DFT results

Mg3Nb6O11 (space group P-3m1), carbon-for-oxygen substitution, 3f site at (0.5, 0, 0.5)
functional: HSE06
remark: further charges may be stable
(-/0) defect level above the top of the valence band: 0.75 eV
(-/0) defect level below the bottom of the conduction band: 0.48 eV
(2-/-) defect level above the top of the valence band: 1.02 eV
(2-/-) defect level below the bottom of the conduction band: 0.21 eV